Calculated properties

According to r2SCAN+U, Pu6VO12 (P-1, no. 2) has a ΔH_f of -3.40 eV per atom.
According to DFT-r2SCAN, o-LiBH4 has an electron occupation of the 2p subshell per boron atom of 2.9, a boron 2p band centre (filled states only, valence band top at zero) of -1.05 eV, an electron occupation of the 1s subshell per hydrogen atom of 1.0 and a hydrogen 1s band centre (filled states only, valence band top at zero) of -2.25 eV.
According to PET-MAD-S 1.6 (machine-learned potential), 15R-ZnS (+1.5% biaxial strain in the (0001) plane) has an E(ε) − E(0) of 4.196 meV/atom and a mean in-plane normal stress in the tension-positive convention of 2.228 GPa.
According to DFT-r2SCAN, Ti5CrSi2 (P-4m2) has an average DOS within approximately ±0.4 eV of the Fermi level of 1.332 states/eV per atom and an enthalpy of mixing ΔH_mix from the Pm-3n end members Ti3Si and Cr3Si of 42.10 meV/atom.
According to r2SCAN+rVV10, MnGe2Se4 (R-3m, no. 166) has a vibrational free energy at 50 K of 25 meV/atom, a vibrational free energy at 100 K of 20 meV/atom, a vibrational free energy at 200 K of -2 meV/atom, a vibrational free energy at 298 K of -36 meV/atom, a vibrational free energy at 600 K of -184 meV/atom and a vibrational free energy at 1000 K of -439 meV/atom.
According to r2SCAN+U, BaTb2NiO5 (Immm, no. 71) has an effective mass of electrons of 0.79 m_0.
At the AM05 level, Ti6GaSn2 (P-62m, no. 189) shows a ΔH_f of -0.38 eV per atom.
At the DFT-r2SCAN level, AgBiTeO6 (P-31c) shows a calculated E_g (with SOC) of 0.00 eV.
At the DFT-r2SCAN level, InAs3O9 (Cc, no. 9) (remark: signs depend on the cell's orientation) shows an electronic contribution to the electro-optic coefficient r23 of -0.89 pm/V, an electronic contribution to the electro-optic coefficient r42 of -0.91 pm/V, an electronic contribution to the electro-optic coefficient r33 of 0.77 pm/V, an electronic contribution to the electro-optic coefficient r11 of -0.41 pm/V, an electronic contribution to the electro-optic coefficient r13 of 0.33 pm/V and an electronic contribution to the electro-optic coefficient r51 of 0.33 pm/V.
At the G0W0 from r2SCAN level, TiNbS4 (P-3m1) shows a hot-electron lifetime at 2 eV (G0W0) of 2.7 fs, a G₀W₀ IMFP for 2 eV electrons of 0.5 nm, a G₀W₀ IMFP for 5 eV electrons of 0.5 nm, a G0W0 hole lifetime at 2 eV of 10.0 fs and a hole λ_inel (2 eV, G₀W₀) of 4.3 nm.
According to vdW-DF-C09, Mg3HgSe4 (P-43m) has an effective mass of electrons of 0.15 m_0.
According to DFT-r2SCAN, RbGd2CuS4 (Cmcm, no. 63) has an effective mass of electrons of 0.79 m_0.
At the DFT-r2SCAN level, BaIr6In12 (R-3m, no. 166) shows a ρ × λ (worst axis) of 28.9 ×10⁻¹⁶ Ω m².
At the DFT-r2SCAN level, Pd16Se7 (I-43m) shows a ΔH_f of -0.23 eV per atom.
According to DFT (LDA), Ca4N2HI (R-3m, no. 166) has a minimum optical phonon frequency ω_min at the Γ point (imaginary modes negative) of 67.12 cm-1.
According to DFT-r2SCAN, CsTaMoO6 (Imma) has a mean Cs Bader volume of 36.5 Å^3, a mean Ta Bader volume of 9.0 Å^3, a mean Mo Bader volume of 8.4 Å^3 and a mean O Bader volume of 14.4 Å^3.
At the r2SCAN+rVV10 level, the (01-15) facet of La4Si2TeS (R-3m, no. 166) shows a surface energy per unit area of 0.93 J m⁻².
According to DFT-r2SCAN, HfTa3Cr8 (P3m1, no. 156) has a real part ε_1 of the complex permittivity for 633 nm light of 9.1 and an imaginary relative permittivity (2nk) at 633 nm of 39.
At the DFT-r2SCAN level, a-Se0.58Ge0.35Sb0.07 (remark: a learned potential made the glass) shows a static dielectric constant of 16.508.
According to PBEsol+DMFT, Mg2NbPd3 (P4/mmm, no. 123) has a largest persistent d-electron local moment in the paramagnet of 0.166 μ_B, a largest instantaneous d-electron local moment of 1.791 μ_B and a mass enhancement m*/m of 1.104.
According to DFT-r2SCAN, AgZnPS4 (Pna2_1, no. 33) (remark: signs depend on the cell's orientation) has a r33 of -3.25 pm/V, a r51 of 2.02 pm/V, a r23 of 1.72 pm/V, a r13 of 1.71 pm/V and a r42 of 1.59 pm/V.
At the DFT-r2SCAN level, Nb2BAs (P6_3/mmc, no. 194) shows a volume per atom of 14.9 Å³/atom.
According to r2SCAN with HSE06 band edges, Tm on Ca's site in Sr2CaMoO6 (P21/c) (remark: further charges may be stable; Its formation energy is below zero at every Fermi level, so either the crystal takes up this defect in bulk, or a competing phase that would limit it isn't listed) has a no-phonon line energy for hole trapping by the defect in charge state 0 of 3.18 eV, a lattice relaxation energy for hole capture by the 0 charge state of 0.76 eV, an avg. phonon energy (h⁺ capture at q = 0) of 76 meV, a Huang–Rhys factor (lower bound) for hole capture in the 0 charge state of 10.0, a classical nonradiative hole-trapping barrier (defect charge 0 before capture) of 1.91 eV and an emission peak energy for radiative hole capture in charge state 0 of 2.42 eV.
At the PET-OMat-S (machine-learned potential) level, the (010) surface of HfCoSi (Pnma) (7.6 Å film) shows a surface energy per unit area of 2.36 J m⁻².